Calculated properties

LDA predicts that RbK3AuICl2 (space group Pm) (remark: doubtful: it includes the strain energy of another functional's geometry) has a ΔE_mix vs. P2/m Rb4AuICl2 and P2/m K4AuICl2 of 4.749 meV atom⁻¹.